Formula  Symmetry  System  Method  Remark  Result
rhombohedral Mo1 O6 Sc3  R3̄, #148  (112̄3) facet, half a plane of O termination above half a plane of Mo, half a plane of O and O  r2SCAN+U  -  sphere-integrated magnetic moment of the topmost molybdenum atoms 1.41 μB
rhombohedral Co1 H6 Nd1  R3̄m, #166  -  DFT-HSE06  4f levels left out  calculated Eg (direct) 3.49 eV
C6H12PN3  R3m  -  DFT-HSE06  -  calculated VBM–CBM gap 5.09 eV
tetragonal Br4 Cs2 I2 Pt1  I4/mmm, #139  -  r2SCAN+rVV10 shifted to the HSE06 gap  -  calculated absorption edge offset above Eg 0.71 eV; photon energy at which the direct absorption coefficient reaches 10 μm⁻¹ 2.47 eV; coefficient of direct absorption for 589 nm light 0.43 per μm; η_max of an ideal 0.5 μm thick solar cell (direct transitions only) 12.7 %
monoclinic Ga4 O15 Sr6 Y2  C2, #5  substitutional zirconium on the yttrium site (ZrY)  DD-RSH-CAM  -  E(1+/1−) - E_VBM 5.67 eV; E_CBM - E(1+/1−) 1.23 eV
Pd6GeSb2  P-62m  -  DFT-r2SCAN  -  450 nm reflectance 51 %; 550 nm reflectance 60 %; 633 nm reflectance 62 %; 650 nm reflectance 61 %
monoclinic Ge1 Mg4 Rh1  C2/c, #15  -  DFT-r2SCAN  -  average Bader volume of Mg 8.4 Å3; average Bader volume of Rh 40.9 Å3; average Bader volume of Ge 49.1 Å3
Ta2VMn3  P63/mmc  -  DFT-r2SCAN  doubtful  average volume per atom 14.1 Å³/atom
tetragonal Bi3 Hg4 Rb1  P4/mmm, #123  -  DFT-r2SCAN  -  average volume per atom 33.1 Å³/atom
orthorhombic Fe1 Ru1 Si2  Pmma, #51  -  DFT-r2SCAN  -  imaginary part of the interband dielectric function at 3 eV 17; imaginary part of the interband dielectric function at 5 eV 7.5
trigonal Ba5 Ir2 O9  P321, #150  -  DFT-r2SCAN  -  bulk elastic modulus 85 GPa
Ti2C  R-3m  P substituting for C, 1 in 12  optPBE-vdW  doubtful: it includes the strain energy of another functional's geometry  substitution energy E_sub 0.74 eV
Mo(110) on HfO2(−111) (baddeleyite structure)  -  -  r2SCAN+rVV10  -  vertical distance across the interface 1.54 Å
TeSe5  C2  Se vacancy, site 4c at 0.11 0.61 0.34, in the growth that favours it most  r2SCAN+rVV10 with HSE06 band edges  further charges may be stable  energy of defect formation with the Fermi level at the gap centre 1.06 eV
Cd2Se3S  P21  temperature: 600, bands: hse06, carriers: holes, doping: 19  AMSET without the carriers' screening of phonons (r2SCAN's bands fitted to HSE06's, with spin-orbit coupling)  -  p-type Seebeck coefficient S (10¹⁹ cm⁻³, 600 K, AMSET) 438 μV K⁻¹; maximum p-type power factor at 600 K from AMSET 18.6 μW/(cm K²); p-type PF_max (AMSET, best axis, 600 K) 19.4 μW/(cm K²); p-type power factor anisotropy at 600 K (AMSET, best-axis peak over worst-axis value at the same doping) 1.1; peak p-type ZT at 600 K with an assumed lattice thermal conductivity 0.71
rhombohedral Bi3 La1 Sr3  R3c, #161  temperature: 600, bands: hse06, carriers: electrons, doping: 19  strained cells' stresses (r2SCAN+rVV10)  -  longitudinal elastic stiffness given to AMSET 67 GPa